Computed values

compound	symmetry	theory	result
SmPtGe	Pmmn	r2SCAN	closest Pt–Ge contact distance 2.56 Å; closest Sm–Pt contact distance 2.96 Å; closest Sm–Ge contact distance 3.04 Å
C18H14N8	P21/c	r2SCAN+rVV10	closest H–N contact distance 1.01 Å; closest C–H contact distance 1.08 Å; closest C–N contact distance 1.17 Å; smallest carbon–carbon separation d_min 1.38 Å
mullite-type PrMn2O5	-	r2SCAN+U	closest Mn–O contact distance 1.88 Å; closest Pr–O contact distance 2.41 Å
CaFeCuC	P4/nmm	r2SCAN	closest Fe–C contact distance 1.91 Å; smallest copper–copper separation d_min 2.43 Å; closest Ca–C contact distance 2.91 Å
KMnPO3F3	P2_1/c	r2SCAN+U	closest P–O contact distance 1.50 Å; closest P–F contact distance 1.58 Å; closest Mn–F contact distance 1.83 Å; closest K–F contact distance 2.64 Å
Mn6Ga2C	P4/mmm	r2SCAN	closest Mn–C contact distance 1.96 Å; smallest manganese–manganese separation d_min 2.70 Å; closest Mn–Ga contact distance 2.73 Å
Sr3Mn2IrO9	P-3m1	r2SCAN+U	closest Mn–O contact distance 1.92 Å; closest Ir–O contact distance 1.93 Å; closest Sr–O contact distance 2.73 Å
FrK2PtO2	Pnnm	r2SCAN	closest Pt–O contact distance 1.94 Å; closest K–O contact distance 2.56 Å; closest Fr–O contact distance 3.29 Å
Y2PdPt3Ga2	P3m1	r2SCAN	closest Pt–Ga contact distance 2.59 Å; closest Pd–Ga contact distance 2.64 Å; closest Y–Pt contact distance 2.91 Å
Na3Th2PaTe6	C2/m	r2SCAN+rVV10	closest Na–Te contact distance 3.13 Å; closest Pa–Te contact distance 3.14 Å; closest Th–Te contact distance 3.14 Å
Sc3Pt4In	R-3m	r2SCAN	closest Sc–Pt contact distance 2.71 Å; closest Pt–In contact distance 2.89 Å
α-Mg2P2O7	P21/c	r2SCAN	closest P–O contact distance 1.50 Å; closest Mg–O contact distance 1.96 Å
CsIn2Bi2	I4/mmm	r2SCAN+rVV10	closest In–Bi contact distance 3.06 Å; closest Cs–Bi contact distance 4.09 Å
PbCdO3	R-3	r2SCAN	closest Pb–O contact distance 2.15 Å; closest Cd–O contact distance 2.24 Å
TbErW2N6	C2/c	r2SCAN	closest W–N contact distance 1.78 Å; closest Er–N contact distance 2.26 Å; closest Tb–N contact distance 2.35 Å
Cs2PaI2Br4	C2/m	r2SCAN+rVV10	closest Pa–Br contact distance 2.79 Å; closest Pa–I contact distance 3.04 Å; closest Cs–Br contact distance 3.84 Å
C14H30O22S2Zn	P-1	r2SCAN+rVV10	closest H–O contact distance 0.97 Å; closest H–C contact distance 1.08 Å; closest C–O contact distance 1.24 Å; smallest carbon–carbon separation d_min 1.38 Å; closest O–S contact distance 1.45 Å; closest Zn–O contact distance 2.06 Å
Au5Zn2Al	Pbam	r2SCAN	closest Au–Al contact distance 2.61 Å; closest Au–Zn contact distance 2.72 Å
YMoC2	Pnma	r2SCAN	closest Mo–C contact distance 2.03 Å; closest Y–C contact distance 2.46 Å
Ca6MgGa5	Cmmm	r2SCAN	closest Ca–Ga contact distance 3.10 Å; closest Ca–Mg contact distance 3.25 Å
NbPdSe5	Cmcm	r2SCAN+rVV10	closest Pd–Se contact distance 2.50 Å; closest Nb–Se contact distance 2.63 Å
Ni6Cu5In	P2/m	r2SCAN	smallest nickel–nickel separation d_min 2.45 Å; closest Ni–Cu contact distance 2.46 Å; smallest copper–copper separation d_min 2.47 Å; closest Ni–In contact distance 2.55 Å
Cu4HfS4	I-42m	r2SCAN	closest Cu–S contact distance 2.30 Å; closest Hf–S contact distance 2.38 Å
RbBa2Cr2F11	I4/mmm	r2SCAN+U	closest Cr–F contact distance 1.90 Å; closest Ba–F contact distance 2.77 Å; closest Rb–F contact distance 3.05 Å
YSc3Ga4	P4/mmm	r2SCAN	closest Sc–Ga contact distance 2.90 Å; closest Y–Ga contact distance 2.99 Å
Sr2Ni15Zn2	R-3m	r2SCAN	smallest nickel–nickel separation d_min 2.38 Å; smallest zinc–zinc separation d_min 2.43 Å; closest Sr–Zn contact distance 3.01 Å
Na2LiIrO4	P2/m	r2SCAN	closest Ir–O contact distance 1.90 Å; closest Li–O contact distance 2.07 Å; closest Na–O contact distance 2.27 Å
TaTeO5	P1	r2SCAN	closest Ta–O contact distance 1.83 Å; closest Te–O contact distance 1.87 Å
CaGd2Te4	P2/m	r2SCAN+rVV10	closest Gd–Te contact distance 3.05 Å; closest Ca–Te contact distance 3.12 Å
FrVTeO6	Imma	r2SCAN	closest V–O contact distance 1.83 Å; closest Te–O contact distance 1.91 Å; closest Fr–O contact distance 3.10 Å
MgIr4ZnGa2	P4/mmm	r2SCAN	closest Ir–Ga contact distance 2.60 Å; closest Ir–Zn contact distance 2.60 Å; closest Mg–Ir contact distance 2.64 Å
TlCd2SbO6	R3	r2SCAN	closest Sb–O contact distance 1.98 Å; closest Tl–O contact distance 2.20 Å; closest Cd–O contact distance 2.21 Å